With PET-OMat-S (machine-learned potential), we obtain for BaSr3Ca4Sb4 (Amm2) a compression modulus of 31 GPa.